{"formula": "Zn₆Te₅S", "sg": "No. 8", "case": "+2% isotropic strain within the (001) plane", "xc": "rVV10", "elastic strain energy [meV per atom]": 6.075, "⟨σ_∥⟩ (tension positive) [GPa]": 1.699}
{"formula": "monoclinic MoO₂", "case": "(010) facet", "measured": "MoO2 (P21/c): work function = 5.9 eV (photoemission spectroscopy)", "xc": "r2SCAN meta-GGA", "work function [eV]": 5.46}
{"formula": "Hf₃WSi₂C₆", "sg": "No. 156", "xc": "BEEF-vdW", "calculated E_g [eV]": 0.00}
{"formula": "Cs₂NaNiCl₆", "sg": "No. 164", "xc": "r²SCAN+U+rVV10", "shortest Ni–Cl distance [Å]": 2.36, "shortest Na–Cl distance [Å]": 2.67, "shortest Cs–Cl distance [Å]": 3.53}
{"formula": "CsScGeCl₆", "sg": "No. 149", "xc": "r²SCAN+rVV10", "hole eff. mass (ab plane) [m_e]": 19}
{"formula": "Cu2OsRe3S8", "sg": "I-42m", "xc": "r2SCAN meta-GGA", "mean atomic volume [A^3/atom]": 16.7}
{"formula": "CrPd₆Cu₅", "sg": "No. 65", "xc": "r2SCAN meta-GGA", "Cr-3d N(E_F) per eV per Cr atom": 1.56, "Pd-4d N(E_F) per eV per Pd atom": 0.30, "Cu-3d N(E_F) per eV per Cu atom": 0.18}
{"formula": "HgMoF6", "sg": "P63/mmc", "xc": "r²SCAN+rVV10", "optical absorption threshold at 10 per micron [eV]": 0.734, "reflectance at 589 nm [%]": 3.246, "index of refraction n for 589 nm light": 1.440, "589 nm extinction coefficient": 0.000, "index of refraction n for 193 nm light": 0.993, "193 nm extinction coefficient": 1.315}
{"formula": "Mg₂InSbN₄", "sg": "No. 31", "case": "(120) facet", "xc": "r2SCAN meta-GGA", "surface energy per unit area [J m⁻²]": 1.41}
{"formula": "Sr₄MnN₄", "sg": "No. 2", "xc": "r²SCAN shifted to the HSE06 gap", "refractive index n (λ → ∞)": 3.06, "clamped-ion dielectric permittivity ε(∞)": 9.35, "index of refraction n for 589 nm light": 2.50, "Δn(λ → ∞)": 0.223, "birefringence at a wavelength of 589 nm": 0.467, "lowest photon energy with direct absorption coefficient α_dir ≥ 1 μm⁻¹ [eV]": 0.89}
{"formula": "PtAuZn2", "sg": "I4/mmm", "xc": "r2SCAN meta-GGA", "interband imaginary permittivity ε″ at 3 eV": 10, "interband imaginary permittivity ε″ at 5 eV": 6.2}
{"formula": "Ag5Au2Al", "sg": "Pbam", "xc": "r2SCAN meta-GGA", "magnetic moment [μB per atom]": 0.00}